Calculated properties

Formula, Space group, Functional, Result
Ge4SeTe3, Cmmm, PET-MAD-S 1.6 (machine-learned potential), arithmetic mean of the Voigt and Reuss shear moduli 37.56 GPa; E_VRH 90.78 GPa; Hill-averaged Poisson ratio 0.208; polycrystalline longitudinal sound velocity 4.090 km s⁻¹; transverse sound velocity v_t of the polycrystalline aggregate 2.482 km s⁻¹; Debye temperature from elastic wave velocities 277.0 K
tetragonal Co3V, I4/mmm, MACE-MPA-0 (machine-learned potential), arithmetic mean of the Voigt and Reuss shear moduli 105.8 GPa; E_VRH 273.8 GPa; elastic stiffness c11 319.1 GPa; elastic stiffness c12 177.1 GPa; elastic stiffness c13 171.8 GPa; elastic stiffness c33 311.1 GPa